Calculated properties

crystal  space group  theory  remark  result
Al2CO  Pna2_1  DFT (r2SCAN)  signs depend on the cell's orientation  second-harmonic coefficient (d33) -3.04 pm/V; second-harmonic coefficient (d31) -0.95 pm/V; second-harmonic coefficient (d32) 0.22 pm/V
Ag2In2SeS3  C2  r²SCAN with spin–orbit coupling  The undoped crystal's own electrons and holes change the coefficient by 10 μV/K or more up to 10¹⁹ per cm³ at 900 K, and the second set's often at heavier doping and lower temperature too. Those values hang on the gap, and on giving electrons and holes the same relaxation time. r2SCAN usually makes a gap too narrow. HSE06 gives these bands a gap of 1.36 eV  undoped conductivity over relaxation time (best conducting, 600 K) 0.0036 ×10¹⁸ per Ω m s; undoped conductivity over relaxation time (best conducting, 900 K) 0.075 ×10¹⁸ per Ω m s; undoped conductivity over relaxation time (second, 600 K) 0.0032 ×10¹⁸ per Ω m s; undoped conductivity over relaxation time (second, 900 K) 0.070 ×10¹⁸ per Ω m s; undoped conductivity over relaxation time (third, 600 K) 0.0029 ×10¹⁸ per Ω m s; undoped conductivity over relaxation time (third, 900 K) 0.064 ×10¹⁸ per Ω m s